Simulation summary

According to DFT-r2SCAN, tetragonal Cu2MnTiS4 (space group No. 121) has a modulus of rigidity of 20.8 GPa, an E-modulus of 57.3 GPa, a Poisson's ratio of 0.38, a volumetric mass density of 3.86 g/cc, a bulk modulus (K) of 78.5 GPa and a universal anisotropy index A^U of 0.51. According to DFT-HSE06, monoclinic NaHfVSe4 (space group No. 8) has a computed direct band gap of 1.04 eV. At the DFT-PBEsol level, the (10-12) surface of ScHfSn (space group P63/mmc) shows a work function of 3.8 eV. According to r2SCAN+rVV10, monoclinic Ba2CaP2 (space group No. 14) has a mean Ba on-site force constant of 55 N/m, a mean Ca on-site force constant of 104 N/m and a mean P on-site force constant of 77 N/m. At the DFT-r2SCAN level, orthorhombic Ca2Au8Zn3Ga (space group No. 21) shows a Ga 4p orbital occupancy per atom of 2.8 and an occupied Ga 4p band center relative to the Fermi level of -4.05 eV. According to r2SCAN+rVV10, Rb4P3 (space group Cmcm) has an a-axis electron effective mass of 0.56 mₑ, a conduction-band effective mass along c of 1.6 mₑ and an electron m* (∥ b) of 49 mₑ. At the DFT-HSE06 level, orthorhombic La4N2Te3 (space group No. 62) shows an electronic part of the relative permittivity (ε_el) of 7.54, a refractive index n of 2.75, a birefringence Δn of 0.114, a below-bandgap Fresnel reflectance of 0.217 and an electronic contribution to the polarizability of 42.1 Å³ per formula unit. At the DFT-r2SCAN level, orthorhombic RuRh5 (space group No. 65) shows an average atomic basin volume of ruthenium from Bader analysis of 13.3 Å3 and an average atomic basin volume of rhodium from Bader analysis of 13.7 Å3. At the DFT-r2SCAN level, the (0 0 1) surface of orthorhombic Cu2In2O5 (space group No. 33) (O termination above In, from the bulk band edges) shows a CBM depth below vacuum of 4.4 eV. According to DFT-r2SCAN, tetragonal LaPd2Ga2 (space group No. 129) has a partial DOS of La 5d states at E_F per eV and La atom of 0.92, a partial DOS of La 4f states at E_F per eV and La atom of 0.099, a partial DOS of Pd 4d states at E_F per eV and Pd atom of 0.25, a partial DOS of Ga 4s states at E_F per eV and Ga atom of 0.056 and a partial DOS of Ga 4p states at E_F per eV and Ga atom of 0.70. According to DFT-HSE06, Gd2VO2Se2 (space group R-3m) has a computed bandgap of 2.7 eV. At the HSE06 with spin–orbit coupling level, hole-type charge carriers in monoclinic CuZnGaSe3 (space group No. 8) shows a Seebeck coefficient at 600 K and a carrier concentration of 1e+18 cm⁻³ of 606 uV/K, a Seebeck coefficient at 600 K and a carrier concentration of 1e+19 cm⁻³ of 408 uV/K, a Seebeck coefficient at 600 K and a carrier concentration of 1e+20 cm⁻³ of 216 uV/K and a Seebeck coefficient at 600 K and a carrier concentration of 1e+21 cm⁻³ of 62 uV/K.